Calculated properties

- In3YN4 (space group Pm-3m, No. 221): SevenNet-0 (machine-learned potential) unit cell volume 108.9 Å³, number of atoms in the cell 8
- Zr5CSb3 (space group P6_3/mcm, No. 193): r²SCAN unit cell volume 359.3 Å³, number of atoms in the cell 18, volume per atom 19.96 Å³
- CuRb2Sb (space group Cmme, No. 67): HSEsol unit cell volume 577.9 Å³, number of formula units Z 4
- Sr6SeTeS4 (space group C2, No. 5): GGA-PBEsol unit cell volume 690.1 Å³, number of formula units Z 2, volume per atom 28.75 Å³
- AlNi2Ti (space group Fm-3m, No. 225): EAM (force field) unit cell volume (16 atoms) 222.7 Å³
- LaO2 (space group Immm, No. 71): PET-OMat-S (machine-learned potential) unit cell volume 200.4 Å³, number of formula units Z 4
- AuBiSeBr2 (space group Cmcm, No. 63): r2SCAN+D4 unit cell volume (Z = 4) 551.4 Å³
- CrMn2Pb2O9 (space group P-1, No. 2): r2SCAN+U unit cell volume 367.4 Å³, number of formula units Z 2
- Ga4Co2Fe (space group I4/mmm, No. 139): PET-OMat-S (machine-learned potential) unit cell volume 187.7 Å³, number of atoms in the cell 14
- Al2BP3 (space group Imm2, No. 44): MACE-MPA-0+D3(BJ) (machine-learned potential) unit cell volume (Z = 2) 204.1 Å³
- RhCoMnHf (space group F-43m, No. 216): PET-OMat-S (machine-learned potential) unit cell volume 238.4 Å³, number of atoms in the cell 16
- KAs4O6Cl (space group P6/mmm, No. 191): vdW-DF3-opt2 unit cell volume 212.3 Å³, number of atoms in the cell 12, volume per atom 17.69 Å³
- sodium aluminate (space group Fd-3m, No. 227): PET-MAD-S 1.6 (machine-learned potential) unit cell volume 502.0 Å³, number of formula units Z 8, volume per atom 15.69 Å³
- PtSr6As (space group R-3, No. 148): r²SCAN unit cell volume (hexagonal axes) 1071 Å³, number of formula units Z 3
- GaCoSc2 (space group P4/mmm, No. 123): r²SCAN unit cell volume (Z = 1) 69.33 Å³
- Hf2ZrTiSe8 (space group P-42m): PBE+U unit cell volume 283.4 Å³, number of formula units Z 1
- CoZrSc2 (space group Pnma, No. 62): r²SCAN unit cell volume 322.7 Å³, number of formula units Z 4
- Al3BP4 (space group P-43m, No. 215): GGA-PBE unit cell volume 147.0 Å³, number of formula units Z 1, volume per atom 18.38 Å³
- tellurium (space group R-3, No. 148): r²SCAN unit cell volume (hexagonal axes, 18 atoms) 668.3 Å³
- Cd3TeSe2 (space group Fdd2, No. 43): r2SCAN+rVV10 unit cell volume 2915 Å³, number of atoms in the cell 96
- tungsten mononitride (space group P6_3/mmc, No. 194): rev-vdW-DF2 unit cell volume (Z = 4) 80.92 Å³, volume per atom 10.11 Å³
- Cu3RuO5 (space group P21/c): r²SCAN unit cell volume 371.2 Å³, number of atoms in the cell 36, volume per atom 10.31 Å³
- Mo2AlCuO8 (space group P2, No. 3): PET-MAD-S 1.6 (machine-learned potential) unit cell volume (12 atoms) 123.0 Å³
- Mn3K2S4 (space group Ibam, No. 72): r²SCAN unit cell volume 892.1 Å³, number of atoms in the cell 36